{"compound": "Bi2 In5 P2 Sb1", "space_group": "C2, No. 5", "method": "MACE-MPA-0 (machine-learned potential)", "formation energy from the elements [eV per atom]": -0.09}
{"compound": "Al1 Ga3 P3 Sb1", "space_group": "P3m1, No. 156", "method": "PBEsol+D3(BJ)", "remark": "doubtful: it includes the strain energy of another functional's geometry", "formation energy from the elements [eV per atom]": -0.26}
{"compound": "CsTl2Sc3F12", "space_group": "R-3m", "method": "r2SCAN meta-GGA", "formation energy from the elements [eV per atom]": -3.62}
{"compound": "Pd4 Pt3 Zr2", "space_group": "C2/m, No. 12", "method": "r2SCAN meta-GGA", "formation energy from the elements [eV per atom]": -0.81}
{"compound": "As2 C2 Nb1 Ti5", "space_group": "Amm2, No. 38", "method": "DFT (PBEsol)", "formation energy from the elements [eV per atom]": -0.96}
{"compound": "Co1 V2", "space_group": "I4/mcm, No. 140", "method": "HSE06 hybrid DFT", "formation energy from the elements [eV per atom]": 0.13}
{"compound": "In3 Pd4 Sn1", "space_group": "Im-3m, No. 229", "method": "r2SCAN meta-GGA", "formation energy from the elements [eV per atom]": -0.51}
{"compound": "As1 S2 Sc4", "space_group": "Cmcm, No. 63", "method": "r2SCAN meta-GGA", "formation energy from the elements [eV per atom]": -1.68}
{"compound": "Ba2 Ca1 Rh1", "space_group": "Immm, No. 71", "method": "r2SCAN+rVV10", "formation energy from the elements [eV per atom]": -0.20}
{"compound": "Al1 As2 Cs1 O7", "space_group": "P-1, No. 2", "method": "r2SCAN meta-GGA", "formation energy from the elements [eV per atom]": -1.96}
{"compound": "B6 Na3 O13 V1", "space_group": "P2_12_12_1, No. 19", "method": "MS2", "formation energy from the elements [eV per atom]": -2.42}
{"compound": "Al3 Hf1 Ni1 Ru2 Zr2", "space_group": "Amm2, No. 38", "method": "r2SCAN meta-GGA", "formation energy from the elements [eV per atom]": -0.69}
{"compound": "La2 Mo1 O12 Te3", "space_group": "Pnma, No. 62", "method": "r2SCAN meta-GGA", "formation energy from the elements [eV per atom]": -2.18}
{"compound": "Ge4 Nb3 Ti3", "space_group": "Amm2, No. 38", "method": "DFT (PBEsol)", "formation energy from the elements [eV per atom]": -0.66}
{"compound": "Au10 La1 Pt2", "space_group": "Fmmm, No. 69", "method": "r2SCAN meta-GGA", "formation energy from the elements [eV per atom]": -0.28}
{"compound": "Ba1 Bi1 H1 Hg1", "space_group": "P4/nmm, No. 129", "method": "r2SCAN meta-GGA", "formation energy from the elements [eV per atom]": -0.53}
{"compound": "Br4 Li2 Sr1", "space_group": "C2/m, No. 12", "method": "r2SCAN meta-GGA", "formation energy from the elements [eV per atom]": -2.00}
{"compound": "Bi1 Pt4 Sn3 Sr2", "space_group": "P-4m2, No. 115", "method": "r2SCAN meta-GGA", "formation energy from the elements [eV per atom]": -0.78}
{"compound": "Pt1 Sn1 Sr1 Zn2", "space_group": "Imm2, No. 44", "method": "r2SCAN meta-GGA", "formation energy from the elements [eV per atom]": -0.57}
{"compound": "Al3 Pt1 Ti2", "space_group": "Cmmm, No. 65", "method": "r2SCAN meta-GGA", "formation energy from the elements [eV per atom]": -0.72}
{"compound": "Ba6 Pd1 Pt2", "space_group": "P-3m1, No. 164", "method": "r2SCAN+rVV10", "formation energy from the elements [eV per atom]": -0.58}
{"compound": "potassium dititanate", "space_group": "C2/m, No. 12", "method": "r2SCAN meta-GGA", "formation energy from the elements [eV per atom]": -2.91}
{"compound": "Bi1 Mg2 O6 P1", "space_group": "Cmcm, No. 63", "method": "r2SCAN meta-GGA", "formation energy from the elements [eV per atom]": -2.50}
{"compound": "Co1 La2 Rh1 Si4", "space_group": "Amm2, No. 38", "method": "r2SCAN meta-GGA", "formation energy from the elements [eV per atom]": -0.84}